Task: estimate the r²SCAN+rVV10 shifted to the HSE06 gap result for EuHI (P4/nmm).
Answer: theoretical onset energy in excess of the band gap Eg 0.05 eV, photon energy hν at the 10 per micron onset of direct absorption 2.83 eV, linear absorption coefficient (direct transitions, 589 nm) 0.00 per μm and theoretical maximum power conversion efficiency of a 0.5 μm thick solar cell from direct absorption 10.0 %